Simulation summary

We ran HSE06+D3(BJ) on C4H4N8O2 [No. 14] (pressure: 3 GPa) and found that its theoretical band gap is 3.33 eV.